First-principles data

Task: estimate the DFT (LDA) result for monoclinic B<sub>4</sub>CoFe<sub>5</sub>Mn<sub>2</sub> [Pm].
Answer: volume of the conventional unit cell 98.95 Å³ and number of formula units Z 1

Q: What does DFT-r2SCAN give for tetragonal Ge<sub>2</sub>KNb<sub>2</sub>OZr<sub>2</sub> [P4/nmm]?
A: The cell volume (Z = 2) is 303.2 Å³.

Q: What does DFT-r2SCAN give for delta-AuSn [P63/mmc]?
A: The unit cell volume (4 atoms) is 92.18 Å³.

Q: What does mBEEF give for tetragonal AuBr<sub>2</sub>Cs<sub>3</sub> [I4/mmm]?
A: The cell volume (12 atoms) is 610.2 Å³.

Task: estimate the PET-MAD-S 1.6+D3(BJ) (machine-learned potential) result for In2Ga2PAs3 [C2].
Answer: volume of the conventional unit cell 390.7 Å³ and number of formula units Z 2

Q: What does r2SCAN+D3(BJ) give for rhombohedral AgSSeY [R-3m]?
A: The volume of the conventional unit cell (hexagonal axes) is 549.8 Å³ and the number of formula units Z is 6.

Q: What does DFT-PBE give for SrMoSiN4 [I-4]?
A: The conventional cell volume is 232.3 Å³, the number of atoms in the cell is 14 and the volume per atom is 16.59 Å³.

Q: What does DFT-PBEsol give for tetragonal IrO<sub>4</sub>W [P-42<sub>1</sub>m]?
A: The conventional cell volume (Z = 2) is 131.5 Å³.

Q: What does DFT-r2SCAN give for trigonal In<sub>2</sub>Pt<sub>3</sub>RhY<sub>2</sub> [P3m1]?
A: The volume of the conventional unit cell is 159.8 Å³ and the number of formula units Z is 1.

Q: What does PET-OMAD-S (machine-learned potential) give for rhombohedral AlAuSe<sub>2</sub> [R-3m]?
A: The unit-cell volume (hexagonal axes) is 269.4 Å³, the number of formula units Z is 3 and the volume per atom is 22.45 Å³.

Q: What does SevenNet-0 (machine-learned potential) give for rhombohedral As<sub>2</sub>Ga<sub>5</sub>PSb<sub>2</sub> [R3m]?
A: The cell volume V (hexagonal axes) is 762.6 Å³ and the number of formula units Z is 3.

Q: What does B3LYP give for triclinic Ba<sub>7</sub>MnO<sub>32</sub>W<sub>8</sub> [P1]?
A: The unit-cell volume is 823.7 Å³ and the number of atoms in the cell is 48.

Task: estimate the r2SCAN+U+rVV10 result for Sr3Co2O5Cl2 [I4/mmm].
Answer: unit cell volume 357.1 Å³, number of atoms in the cell 24 and volume per atom 14.88 Å³

Task: estimate the r2SCAN+U result for tetragonal Ba<sub>2</sub>La<sub>2</sub>Mn<sub>4</sub>O<sub>11</sub> [I4/mmm].
Answer: cell volume V 493.6 Å³, number of atoms in the cell 38 and volume per atom 12.99 Å³

Q: What does DFT-PBEsol give for B2 MnV?
A: The cell volume V (Z = 1) is 23.05 Å³.

Q: What does DFT-r2SCAN give for Cu8Zn4Al7Ga [Fmm2]?
A: The volume of the conventional unit cell is 1151 Å³, the number of formula units Z is 4 and the volume per atom is 14.38 Å³.

Task: estimate the PET-OMAD-S (machine-learned potential) result for delta-WN [P-6m2].
Answer: unit cell volume 20.21 Å³, number of atoms in the cell 2 and volume per atom 10.11 Å³

Q: What does PET-OMAD-S (machine-learned potential) give for BaCaGa [I4mm]?
A: The volume of the unit cell (6 atoms) is 204.8 Å³.

Task: estimate the DFT-r2SCAN result for monoclinic Rh<sub>2</sub>Sc<sub>3</sub>Si<sub>4</sub> [C2/m].
Answer: cell volume V 295.6 Å³, number of atoms in the cell 18 and volume per atom 16.42 Å³

Q: What does DFT-r2SCAN give for rhombohedral AsClCu [R-3m]?
A: The volume of the unit cell (hexagonal axes, 18 atoms) is 387.0 Å³ and the volume per atom is 21.50 Å³.

Q: What does DFT (LDA) give for tetragonal H<sub>2</sub>Sn [I4/mmm]?
A: The cell volume V (6 atoms) is 70.82 Å³.

Q: What does DFT-r2SCAN give for tetragonal Pt<sub>3</sub>ReSi<sub>4</sub>Y<sub>2</sub> [P-4m2]?
A: The volume of the conventional unit cell (Z = 1) is 171.0 Å³.

Task: estimate the DFT-PBE result for rutile O<sub>2</sub>Ru.
Answer: unit cell volume (Z = 2) 63.81 Å³ and volume per atom 10.64 Å³

Q: What does HSE12s give for WNi3 [R-3m] (remark: doubtful)?
A: The cell volume (hexagonal axes, 12 atoms) is 156.2 Å³.